{"formula": "TaNb2W2", "sg": "Cmcm", "xc": "r2SCAN", "Ta 5d contribution to N(E_F) in states per eV per Ta atom": 0.69, "Nb 4d contribution to N(E_F) in states per eV per Nb atom": 0.74, "W 5d contribution to N(E_F) in states per eV per W atom": 0.77}
{"formula": "Ti-Ga compound Ti3Ga4", "sg": "I4/mmm, no. 139", "xc": "r2SCAN", "Ti 3d contribution to N(E_F) in states per eV per Ti atom": 1.35, "Ga 4s contribution to N(E_F) in states per eV per Ga atom": 0.011, "Ga 4p contribution to N(E_F) in states per eV per Ga atom": 0.16}
{"formula": "Ti4Am4O9S4", "sg": "Cm, no. 8", "xc": "r2SCAN", "Am 6d contribution to N(E_F) in states per eV per Am atom": 0.089, "Am 5f contribution to N(E_F) in states per eV per Am atom": 2.63, "Ti 3d contribution to N(E_F) in states per eV per Ti atom": 0.26, "O 2p contribution to N(E_F) in states per eV per O atom": 0.060, "S 3p contribution to N(E_F) in states per eV per S atom": 0.10}
{"formula": "lithium barium aluminum germanide LiBa2AlGe2", "sg": "Ibam, no. 72", "xc": "r2SCAN", "Ba 5d contribution to N(E_F) in states per eV per Ba atom": 0.079, "Al 3p contribution to N(E_F) in states per eV per Al atom": 0.007, "Ge 4s contribution to N(E_F) in states per eV per Ge atom": 0.001, "Ge 4p contribution to N(E_F) in states per eV per Ge atom": 0.12}